Computed values

RPBE predicts that the (001) Sc9As5O5 surface [P4/n, no. 85] has a ΔE_OH* (RPBE) of -1.73 eV.